Calculated properties

Sr₄SbAt₅ [C2/m] / r2SCAN+rVV10 / unit cell volume: 908.8 Å³ / number of formula units Z: 2
molybdenum phosphide [P6₃/mmc] / PET-OMat-S (machine-learned potential) / cell volume: 116.1 Å³ / number of atoms in the cell: 8
NiBe₂B₂ [P4/mbm] / PBE / unit cell volume (Z = 2): 77.20 Å³
Ca₂AgAu₂ [P4/mbm] / r²SCAN / cell volume: 236.4 Å³ / number of atoms in the cell: 10 / volume per atom: 23.64 Å³